Computed values

With PBEsol, we obtain for trigonal MgHg7SSe7 [P3m1, trigonal] a minimum optical phonon frequency ω_min at the Γ point (imaginary modes negative) of 13.11 1/cm.
Calculations on tetragonal Y2AuPd3 [P4mm, tetragonal] with PBEsol yield a minimum optical phonon frequency ω_min at the Γ point (imaginary modes negative) of 59.31 1/cm.